Simulation summary

* Ca2NiPt3 (R-3m): SCAN+rVV10 formation enthalpy -0.96 eV atom⁻¹
* L12 Ni3Pd: r2SCAN formation enthalpy 0.04 eV atom⁻¹
* K2IrCl2Br4 (I4/mmm): MS-PBEl (remark: doubtful: it includes the strain energy of another functional's geometry) formation enthalpy -0.98 eV atom⁻¹
* BaSrYBiO6 (P222): r2SCAN formation enthalpy -2.65 eV atom⁻¹
* SrPbAs2 (I-42d): r²SCAN+rVV10 formation enthalpy -0.47 eV atom⁻¹
* CaMgSe2 (R-3m): PBEsol formation enthalpy -1.64 eV atom⁻¹
* Ti3Pd13 (P-6m2): MACE-MPA-0 (machine-learned potential) formation enthalpy -0.50 eV atom⁻¹
* La2ZnNiS6 (P21/c): r²SCAN+rVV10 formation enthalpy -1.52 eV atom⁻¹
* YPd2B (P6222): r2SCAN formation enthalpy -0.75 eV atom⁻¹
* AuPd4NiSn2 (Amm2): r2SCAN (remark: doubtful: it includes the strain energy of another functional's geometry) formation enthalpy -0.31 eV atom⁻¹
* AlB2-type HfB2 (P6/mmm): r²SCAN, corrected for spin-orbit coupling formation enthalpy -1.07 eV atom⁻¹ [measured: formation enthalpy -329 kJ/mol (298 K)]
* Sr3Mn2O8 (R-3m): HSE06 formation enthalpy -2.19 eV atom⁻¹